Compound & Symmetry & Method & Average Bader volume of Ti [Å³] & Average Bader volume of Fe [Å³] & Average Bader volume of N [Å³] \\
\hline
Ti4FeN2 & Cmcm, no. 63 & DFT-r2SCAN & 9.7 & 19.8 & 11.5 \\